Simulation summary

Formula	Space group	Method	Result
FeY2NaO6	R-3, No. 148	DFT-r2SCAN	volume of the unit cell (hexagonal axes, Z = 3) 349.0 Å³
Ir3Nb	P6_3/mmc, No. 194	MACE-MPA-0 (machine-learned potential)	cell volume V (Z = 2) 120.8 Å³
ZnCu2	I4/mmm, No. 139	PET-OMAD-S (machine-learned potential)	cell volume 71.77 Å³; number of formula units Z 2
Mg2Na2CSe	Pmm2, No. 25	DFT-PBEsol	cell volume (6 atoms) 130.3 Å³; volume per atom 21.72 Å³
Ca2Pd6B	P4/mmm	DFT-r2SCAN	cell volume 144.8 Å³; number of atoms in the cell 9; volume per atom 16.09 Å³
B2 IrSc	-	DFT-PBEsol	unit-cell volume (Z = 1) 32.42 Å³
B2O3	Pbcn	PBE0	volume of the conventional unit cell 149.4 Å³; number of formula units Z 4
iridium disulfide	Pnnm, No. 58	DFT-r2SCAN	volume of the conventional unit cell 99.96 Å³; number of atoms in the cell 6
BiBaO2Cl	Cmcm, No. 63	DFT (LDA)	unit cell volume 410.1 Å³; number of atoms in the cell 20; volume per atom 20.50 Å³
CuAu-ordered Ga2PAs	-	GFN1-xTB (tight binding)	unit cell volume 92.69 Å³; number of atoms in the cell 4
Ba2AgAuO4	P4/mmm	DFT-r2SCAN	unit-cell volume (8 atoms) 146.9 Å³
Cu2BaO4	Fmmm, No. 69	DFT-r2SCAN	unit-cell volume (28 atoms) 438.5 Å³
VBr2Cl	Fddd, No. 70	r2SCAN+U+rVV10	volume of the conventional unit cell 1684 Å³; number of atoms in the cell 64; volume per atom 26.31 Å³
rhombohedral barium titanate	-	SevenNet-l3i5 (machine-learned potential)	cell volume V (hexagonal axes, Z = 3) 203.3 Å³
AlMgBaLiGeN4	I-4, No. 82	DFT-r2SCAN	unit cell volume 925.2 Å³; number of atoms in the cell 72
zinc telluride	R-3, No. 148	r2SCAN+rVV10	volume of the unit cell (hexagonal axes, 36 atoms) 1228 Å³; volume per atom 34.11 Å³